Pb-site Ag (AgPb) in pyrite-type PbO2 (1 out of 8) was studied in r2SCAN meta-GGA, where its total magnetization of the cell equals 0.969 Bohr magnetons and its max. atomic spin moment ms equals 0.324 Bohr magnetons.
tetragonal ordered Hf0.75Zr0.25O2 [#121] was studied in r2SCAN meta-GGA, where its B0 equals 197 GPa.
monoclinic K3BAs2(11-1) surface [#15] (outermost layer K, subsurface As, from the bulk band edges) was studied in HSE06 hybrid DFT, where its surface ionization potential equals 3.33 eV.
Within r2SCAN+rVV10, hexagonal GdHCl2 [#194] is found to have a cell volume per atom of 20.0 Å³/atom.
Within r2SCAN+D3(BJ), neutral interstitial H (H_i) in monoclinic La2WO6 [#14] (36-atom supercell) is found to have a total magnetization of the cell of 1 Bohr magnetons and a max. atomic spin moment ms of 0.411 Bohr magnetons.
monoclinic Y5ScN6 [#12] was studied in r2SCAN+rVV10, where its formation energy equals -2.04 eV atom⁻¹.
HgZnSSe [P63mc] was studied in PET-OMat-S (machine-learned potential), where its formation energy equals -0.43 eV atom⁻¹.
Within r2SCAN meta-GGA, orthorhombic MgRhCuIn [#47] is found to have a Mg-site Vzz of 1.14 ×10²¹ V/m², a magnesium electric field gradient (EFG) asymmetry parameter of 0.29, a Mg NQCC (absolute value) of 5.50 MHz, a max. NQR freq. (Mg) of 1.62 MHz, a Rh-site Vzz of -2.02 ×10²¹ V/m² and a rhodium electric field gradient (EFG) asymmetry parameter of 0.78.